{"formula": "Ag2In2Te3S", "sg": "C2", "xc": "r2SCAN with spin–orbit coupling", "remark": "The undoped crystal's own electrons and holes change the coefficient by 10 μV/K or more up to 10¹⁸ per cm³ at 600 K and up to 10¹⁹ at 900 K, and the second set's often at heavier doping and lower temperature too. Those values, of which some even have their sign reversed, hang on the gap, and on giving electrons and holes the same relaxation time. r2SCAN usually makes a gap too narrow. HSE06 gives these bands a gap of 0.94 eV", "thermoelectric power of the undoped crystal along its least conducting principal axis at 300 K [μV/K]": -754, "thermoelectric power of the undoped crystal along its least conducting principal axis at 600 K [μV/K]": -378, "thermoelectric power of the undoped crystal along its least conducting principal axis at 900 K [μV/K]": -253}
{"formula": "ZnGaSnSb3", "sg": "Imm2", "case": "mobile electrons", "xc": "r2SCAN with spin–orbit coupling", "remark": "The undoped crystal's own electrons and holes change the coefficient by 10 μV/K or more up to 10¹⁹ per cm³ at 300 K, up to 10¹⁹ at 600 K and up to 10²⁰ at 900 K, and the second set's often at heavier doping and lower temperature too. Those values hang on the gap, and on giving electrons and holes the same relaxation time. r2SCAN can close a real gap", "maximum power factor divided by relaxation time at 300 K [×10¹⁰ W/(m K² s)]": 14, "maximum power factor divided by relaxation time at 600 K [×10¹⁰ W/(m K² s)]": 31, "maximum power factor divided by relaxation time at 900 K [×10¹⁰ W/(m K² s)]": 45}